L12 ScRh<sub>3</sub>(111) surface, d<sub>slab</sub> = 9.0 Å | r²SCAN | mean distance to the nearest neighbour 2.703 Å | distance between the film's outermost nuclei 6.623 Å | shortest distance between two atoms 2.688 Å